Computed values

Q: What does DFT (r2SCAN) give for Rh4ZrLa2Sb3 in P-4m2?
A: The La-site Vzz is 4.65 ×10²¹ V/m², the La quadrupolar asymmetry parameter ηQ is 0.50, the abs(CQ) for La is 23.2 MHz, the La NQR frequency ν_NQR (highest line) is 4.84 MHz, the Zr-site Vzz is 8.05 ×10²¹ V/m² and the Zr quadrupolar asymmetry parameter ηQ is 0.00.